When Sc2Cr4Si3C3 in C2/c, monoclinic is calculated with r2SCAN, the nearest neighbours (Cr–C) is 1.96 Å, the nearest neighbours (Sc–C) is 2.25 Å and the nearest neighbours (Cr–Si) is 2.56 Å.
When Zr4AsSe5 in C2/m, monoclinic is calculated with r2SCAN, the nearest neighbours (Zr–As) is 2.66 Å and the nearest neighbours (Zr–Se) is 2.67 Å.
When YMgRh in P-62m, hexagonal is calculated with r2SCAN, the nearest neighbours (Mg–Rh) is 2.68 Å and the nearest neighbours (Y–Rh) is 2.98 Å.
We ran r2SCAN on TiPtCuZn in F-43m, cubic and found that its nearest neighbours (Pt–Zn) is 2.64 Å, its nearest neighbours (Ti–Cu) is 2.64 Å and its nearest neighbours (Ti–Pt) is 2.64 Å.
When PbCuIrO5 in C2/c, monoclinic is calculated with r2SCAN, the nearest neighbours (Cu–O) is 1.88 Å, the nearest neighbours (Ir–O) is 1.88 Å and the nearest neighbours (Pb–O) is 2.35 Å.
We ran r2SCAN on Na3CeSc2S6 in C2/m, monoclinic and found that its nearest neighbours (Sc–S) is 2.62 Å, its nearest neighbours (Na–S) is 2.79 Å and its nearest neighbours (Ce–S) is 2.81 Å.
When Cr3NiRh12 in P4/mmm, tetragonal is calculated with r2SCAN, the nearest neighbours (Ni–Rh) is 2.65 Å, the nearest neighbours (Rh–Rh) is 2.65 Å and the nearest neighbours (Cr–Rh) is 2.66 Å.
When Mn3Rh12Ir in P4/mmm, tetragonal is calculated with r2SCAN, the nearest neighbours (Mn–Rh) is 2.68 Å, the nearest neighbours (Rh–Ir) is 2.68 Å and the nearest neighbours (Rh–Rh) is 2.68 Å.